DFT results

- Cd1 K6 Te4 in P63mc, neutral Va_K (9-fold site), 44-atom supercell, referenced to the pure elements: r2SCAN formation energy E_f 2.83 eV
- P1 S4 V1 in P-1, neutral S_i, 36-atom supercell, referenced to the pure elements: r²SCAN+D3(BJ) (remark: doubtful: it includes the strain energy of another functional's geometry) formation energy E_f 1.71 eV